Mg2NiRhAs2 [Pmn21] | r2SCAN meta-GGA | unit cell volume (12 atoms) 188.3 Å³
R8 Si | SCC-DFTB (tight binding) | unit cell volume (hexagonal axes) 435.8 Å³ | number of atoms in the cell 24
LiYSe2 [R3m] | PET-OMat-S (machine-learned potential) | unit cell volume (hexagonal axes) 292.4 Å³ | number of formula units Z 3 | volume per atom 24.37 Å³
YCu3P2 [P-3m1] | DFT (PBEsol) | unit cell volume 86.42 Å³ | number of atoms in the cell 6